Calculated properties

Pt3PdIn2 (space group P4/mmm) was studied in mBEEF, where its unit cell volume equals 97.89 Å³ and its number of atoms in the cell equals 6.
LuAuO2 (space group R-3m) was studied in TM, where its unit cell volume (hexagonal axes, Z = 3) equals 188.6 Å³.